{"compound": "BiAl3S3", "space_group": "R3m", "method": "r2SCAN+rVV10", "net magnetization [μB/atom]": 0.00}